Calculated properties

Calculations on BaGe3O9Zr (P-6c2, hexagonal) with DFT-r2SCAN (remark: signs depend on the cell's orientation) yield an electrons' part of the Pockels coefficient (r22) of 0.01 pm/V.
With DFT-r2SCAN, we obtain for Al2Ir2Li2NbTa (P-4m2, tetragonal) a field gradient Vzz (Li) of 0.00 ×10²¹ V/m², a field gradient Vzz (Ta) of 0.48 ×10²¹ V/m², a field gradient's asymmetry (Ta) of 0.00, a quadrupole coupling size (Ta) of 37.1 MHz, a highest NQR line (Ta) of 7.96 MHz and a field gradient Vzz (Nb) of -0.181 ×10²¹ V/m².
With DFT-r2SCAN, we obtain for Ge5Mn12 (R32, rhombohedral) a bulk modulus of 72 GPa.
With DFT-r2SCAN, we obtain for GaNi3Ti4 (R-3m, rhombohedral) a field gradient Vzz (Ga) of -1.61 ×10²¹ V/m², a field gradient's asymmetry (Ga) of 0.00, a quadrupole coupling size (Ga) of 6.65 MHz and a highest NQR line (Ga) of 3.33 MHz.
With DFT-r2SCAN, we obtain for Li2CaHfF8 (I-4) (at 300 K) a median free path (heat carriers) of 35 nm, a median speed (heat carriers) of 2.5 km/s and a median lifetime (heat carriers) of 13 ps.
With DFT-r2SCAN, we obtain for Al2F9Tl3 (R-3c, rhombohedral) a mean Bader charge (Tl) of 0.91 e, a mean Bader charge (Al) of 2.63 e and a mean Bader charge (F) of -0.89 e.
Calculations on Sr4Ru4O11 (P1) with DFT-r2SCAN yield a resistivity times mean free path along worst axis of 119 ×10⁻¹⁶ Ω m² and a spin polarisation of current of -100 %.
Calculations on GeS3Te3Y8 (R-3m, rhombohedral) with r2SCAN+rVV10 yield a formation energy of -1.7 eV per atom.
With DFT-r2SCAN, we obtain for FNa5O16Si4Tb4 (I-4, tetragonal) (at 300 K) a lattice thermal conductivity (a) of 1.5 W/(m K), a lattice thermal conductivity (b) of 1.5 W/(m K) and a lattice thermal conductivity (c) of 2.1 W/(m K).
Calculations on AlN5Ti4 (R-3m, rhombohedral) with DFT-r2SCAN yield a density of 5.17 g/cm³, an energy above competing phases of 60 meV/atom, a cohesive energy of 6.45 eV/atom and a states at Fermi level of 0.32 per eV per atom.
Calculations on Ag12La (I4/mmm, tetragonal) with DFT-r2SCAN yield a states at the Fermi level of 0.31 per eV per atom.
With r2SCAN+rVV10, we obtain for AsSbTe3 (C2/m, monoclinic) a bulk over shear modulus of 1.45, a longitudinal sound speed of 2.79 km/s, a transverse sound speed of 1.67 km/s, a mean sound speed of 1.85 km/s, a Debye temperature of 174 K and a minimum lattice thermal conductivity of 0.34 W/(m K).
Calculations on CdHg2MgSe4 (I-42m, tetragonal) with GW (G0W0@r2SCAN) yield a calculated band gap of 1.1 eV.
With r2SCAN+SOC, we obtain for Ag2NbS4V (P-6m2, hexagonal) an orbital moments (spins along a, V) of -0.014 μB and an orbital moments (spins along [120], V) of -0.010 μB.
Calculations on CdO14P4V2 (P-1, triclinic) with r2SCAN+U and HSE06 yield a static dielectric constant of 10.
With DFT-r2SCAN, we obtain for Ga and Gd on each other's sites in GdGaO3 (Pnma) (charge: 0) an energy to exchange two nearby atoms of 3.22 eV.